Calculated properties

With r2SCAN meta-GGA, we obtain for Ag₅TeO₆ (C2/m) a total DOS at the Fermi energy calculated with SOC of 0.21 per eV per atom.
Calculations on DySnGe (Cmcm) with r2SCAN meta-GGA yield a total DOS at the Fermi energy calculated with SOC of 0.40 per eV per atom.
Calculations on CrTa₂Te₂Se₄ (Pc) with r2SCAN+rVV10 yield a total DOS at the Fermi energy calculated with SOC of 0.39 per eV per atom.
With r2SCAN meta-GGA, we obtain for Ca₇Sb₃O₂ (I4/mmm) a total DOS at the Fermi energy calculated with SOC of 0.30 per eV per atom.
Calculations on CoIr₃ (C2/m) with r2SCAN meta-GGA yield a total DOS at the Fermi energy calculated with SOC of 0.81 per eV per atom and a cohesive energy including spin-orbit coupling of 5.95 eV/atom.
With r2SCAN meta-GGA, we obtain for Mg₂NiSn₂ (C2/m) a total DOS at the Fermi energy calculated with SOC of 0.38 per eV per atom.
With r2SCAN meta-GGA, we obtain for Ba₄Ir₃Ag (Pm) a total DOS at the Fermi energy calculated with SOC of 0.21 per eV per atom.
With r2SCAN meta-GGA, we obtain for Nb₂Ru₃Ir₃ (Pmmm) a total DOS at the Fermi energy calculated with SOC of 0.80 per eV per atom and a cohesive energy including spin-orbit coupling of 6.73 eV/atom.
With r2SCAN+rVV10, we obtain for RbNiPuSe₃ (P2₁/m) a total DOS at the Fermi energy calculated with SOC of 0.63 per eV per atom.
With r2SCAN meta-GGA, we obtain for ScHf₄N₄ (I4/m) a total DOS at the Fermi energy calculated with SOC of 0.31 per eV per atom and a cohesive energy including spin-orbit coupling of 7.00 eV/atom.
Calculations on VW₈Mo₄ (R-3m) with r2SCAN meta-GGA yield a total DOS at the Fermi energy calculated with SOC of 0.38 per eV per atom.
Calculations on BiTh₂N₂ (I4/mmm) with r2SCAN meta-GGA yield a total DOS at the Fermi energy calculated with SOC of 0.18 per eV per atom.
Calculations on Rb₂PbIBr₆ (P-1) with r2SCAN+rVV10 yield a total DOS at the Fermi energy calculated with SOC of 0.24 per eV per atom.
With r2SCAN meta-GGA, we obtain for tetragonal Tl-2201 a total DOS at the Fermi energy calculated with SOC of 0.06 per eV per atom.
With r2SCAN meta-GGA, we obtain for WMn2Ni9 (P4/mmm) a total DOS at the Fermi energy calculated with SOC of 0.55 per eV per atom and a cohesive energy including spin-orbit coupling of 4.73 eV/atom.
Calculations on BaIr2BP (I4mm) with r2SCAN meta-GGA yield a total DOS at the Fermi energy calculated with SOC of 0.24 per eV per atom.